First-principles data

r2SCAN gives AlNi7Ge2 (I4/mmm) a volume of the unit cell (Z = 2) of 245.0 Å³.
r2SCAN gives Ga2SrGeN4 (P21) a volume of the unit cell of 1046 Å³, a number of formula units Z of 10 and a volume per atom of 13.07 Å³.
GFN1-xTB (tight binding) predicts that InAlGa6P6As2 (P1) has a volume of the unit cell of 365.6 Å³, a number of formula units Z of 1 and a volume per atom of 22.85 Å³.
HSE06+D3 gives Ca4ClF3At4 (I-42m) a volume of the unit cell (24 atoms) of 670.5 Å³.
PET-OMat-S+D3(BJ) (machine-learned potential) gives Zn7MgTe8 (I-42m) a volume of the unit cell of 921.0 Å³ and a number of formula units Z of 2.
PET-MAD-S 1.6 (machine-learned potential) gives SnTiPb2O6 (P4/mmm) a volume of the unit cell (Z = 1) of 129.0 Å³.
r2SCAN+rVV10 predicts that VIr (I41/amd) has a volume of the unit cell of 109.4 Å³ and a number of atoms in the cell of 8.
r2SCAN+rVV10 gives CaKP (Pnma) a volume of the unit cell of 336.2 Å³ and a number of formula units Z of 4.
HSE06 predicts that PtWV6 (I4/mmm) has a volume of the unit cell (16 atoms) of 215.1 Å³.
PBE gives HfSiO4 (Cmmm) a volume of the unit cell (12 atoms) of 124.3 Å³ and a volume per atom of 10.35 Å³.
r2SCAN gives Hf5Pd (P4/mmm) a volume of the unit cell (Z = 1) of 125.3 Å³.
r2SCAN gives GaZn3Cu4 (Im-3m) a volume of the unit cell (16 atoms) of 201.0 Å³ and a volume per atom of 12.56 Å³.